Computed values

- (SBr₂)(POBr₃) [P2₁/m, monoclinic]: r²SCAN+D4 cell volume V (Z = 2) 504.6 Å³
- LaGe (lanthanum monogermanide) [Pnma, orthorhombic]: DFT-PBEsol unit cell volume 207.3 Å³, number of atoms in the cell 8
- CsBaVO₄ [Pnma, orthorhombic]: DFT-r2SCAN unit-cell volume (28 atoms) 514.9 Å³
- Y₂Ag₄In₃ [P3̄m1, trigonal]: DFT-PBEsol cell volume 187.6 Å³, number of formula units Z 1, volume per atom 20.85 Å³
- cubic strontium cobaltite: DFT-r2SCAN volume of the unit cell (5 atoms) 55.00 Å³
- ZrSiP₂ [Pm, monoclinic]: rVV10 unit cell volume (Z = 1) 69.90 Å³
- Y₂Mn₂FeCoGe₄ [C222, orthorhombic]: DFT-PBEsol volume of the unit cell 316.1 Å³, number of formula units Z 2
- RuSi₂ [P4/mmm, tetragonal]: DFT-r2SCAN cell volume 42.78 Å³, number of formula units Z 1